Li3Sr2C6O6N6F [No. 176] / DFT-r2SCAN / rms atomic displacement of lithium per Cartesian direction at 0 K: 0.088 Å / rms atomic displacement of strontium per Cartesian direction at 0 K: 0.043 Å / rms atomic displacement of carbon per Cartesian direction at 0 K: 0.051 Å / rms atomic displacement of oxygen per Cartesian direction at 0 K: 0.061 Å / rms atomic displacement of nitrogen per Cartesian direction at 0 K: 0.057 Å / rms atomic displacement of fluorine per Cartesian direction at 0 K: 0.061 Å
TiGeO4 [No. 14] / DFT-r2SCAN / rms atomic displacement of titanium per Cartesian direction at 0 K: 0.042 Å / rms atomic displacement of germanium per Cartesian direction at 0 K: 0.034 Å / rms atomic displacement of oxygen per Cartesian direction at 0 K: 0.051 Å
MgCo2SbO6 [No. 146] / r2SCAN+U / rms atomic displacement of magnesium per Cartesian direction at 0 K: 0.049 Å / rms atomic displacement of cobalt per Cartesian direction at 0 K: 0.036 Å / rms atomic displacement of antimony per Cartesian direction at 0 K: 0.028 Å / rms atomic displacement of oxygen per Cartesian direction at 0 K: 0.051 Å
LaIn2 [No. 74] / DFT-r2SCAN / rms atomic displacement of lanthanum per Cartesian direction at 0 K: 0.038 Å / rms atomic displacement of indium per Cartesian direction at 0 K: 0.043 Å
CaScRuO6 [No. 163] / DFT-r2SCAN / rms atomic displacement of calcium per Cartesian direction at 0 K: 0.050 Å / rms atomic displacement of scandium per Cartesian direction at 0 K: 0.048 Å / rms atomic displacement of ruthenium per Cartesian direction at 0 K: 0.035 Å / rms atomic displacement of oxygen per Cartesian direction at 0 K: 0.060 Å
K2Nd2IrO7 [No. 167] / DFT-r2SCAN / rms atomic displacement of potassium per Cartesian direction at 0 K: 0.058 Å / rms atomic displacement of neodymium per Cartesian direction at 0 K: 0.033 Å / rms atomic displacement of iridium per Cartesian direction at 0 K: 0.028 Å / rms atomic displacement of oxygen per Cartesian direction at 0 K: 0.061 Å
CaSc2O4 [Pnma] / DFT-r2SCAN / rms atomic displacement of calcium per Cartesian direction at 0 K: 0.047 Å / rms atomic displacement of scandium per Cartesian direction at 0 K: 0.040 Å / rms atomic displacement of oxygen per Cartesian direction at 0 K: 0.054 Å
KInF4 [Pnma] / DFT-r2SCAN / rms atomic displacement of potassium per Cartesian direction at 0 K: 0.063 Å / rms atomic displacement of indium per Cartesian direction at 0 K: 0.038 Å / rms atomic displacement of fluorine per Cartesian direction at 0 K: 0.072 Å